According to r²SCAN+U, with HSE06's ε∞, β-O₅SV has a highest optical phonon frequency for q → 0 including the nonanalytic term of 1261 cm-1 and a maximum principal refractive index n_max of 1.89.
At the r²SCAN+U, with HSE06's ε∞ level, MnO₄Ti [Pmc2₁, no. 26] shows a highest optical phonon frequency for q → 0 including the nonanalytic term of 824 cm-1 and a birefringence in the static limit of 3.31.